Simulation summary

Within PET-OMat-S (machine-learned potential), SrRuO3 (P4/mmm) is found to have a unit-cell volume (Z = 1) of 62.55 Å³. Within DFT-PBEsol, Rh (Fm-3m) is found to have a unit-cell volume of 54.51 Å³ and a number of atoms in the cell of 4.